DFT results

ternary skutterudite Co2Ge3Se3 / r2SCAN shifted to the HSE06 gap / long-wavelength index of refraction 3.92 / ε_∞ 15.4 / n at 589 nm 5.07 / long-wavelength birefringence 0.008 / birefringence value (Δn) at λ = 589 nm 0.023 / E_onset (direct absorption, α = 1/μm) 1.35 eV
tetragonal C24H20AlCl4P [I-4] / r2SCAN+rVV10 shifted to the HSE06 gap / long-wavelength index of refraction 1.78 / ε_∞ 3.18 / n at 589 nm 1.83 / long-wavelength birefringence 0.072 / birefringence value (Δn) at λ = 589 nm 0.081 / V_d 24
CsNaHgSe [P4/nmm] / r2SCAN+rVV10 shifted to the HSE06 gap / long-wavelength index of refraction 2.47 / ε_∞ 6.10 / n at 589 nm 2.33 / long-wavelength birefringence 0.061 / birefringence value (Δn) at λ = 589 nm 0.053 / E_onset (direct absorption, α = 1/μm) 1.00 eV
orthorhombic lutetium oxycarbonate (Lu2O2(CO3)) [Cmcm] / r2SCAN shifted to the HSE06 gap / long-wavelength index of refraction 1.86 / ε_∞ 3.48 / n at 589 nm 1.89 / long-wavelength birefringence 0.097 / birefringence value (Δn) at λ = 589 nm 0.102 / V_d 58
monoclinic Ag1 Co1 F6 Zn1 [Cc] / r2SCAN+U shifted to the HSE06 gap / long-wavelength index of refraction 1.85 / ε_∞ 3.44 / n at 589 nm 1.47 / long-wavelength birefringence 0.115 / birefringence value (Δn) at λ = 589 nm 0.739 / E_onset (direct absorption, α = 1/μm) 1.87 eV
NbBO4 [I-4] / r2SCAN shifted to the HSE06 gap / long-wavelength index of refraction 1.68 / ε_∞ 2.82 / n at 589 nm 1.71 / long-wavelength birefringence 0.000 / birefringence value (Δn) at λ = 589 nm 0.000 / V_d 34
rhombohedral calcium hexafluoroplatinate (CaPtF6) [R-3] / r2SCAN shifted to the HSE06 gap / long-wavelength index of refraction 1.58 / ε_∞ 2.50 / n at 589 nm 1.60 / long-wavelength birefringence 0.018 / birefringence value (Δn) at λ = 589 nm 0.020 / V_d 51
rhombohedral Na1 Pa1 S6 Sc2 [R3] / r2SCAN shifted to the HSE06 gap / long-wavelength index of refraction 2.51 / ε_∞ 6.29 / n at 589 nm 2.72 / long-wavelength birefringence 0.011 / birefringence value (Δn) at λ = 589 nm 0.015 / V_d 8.1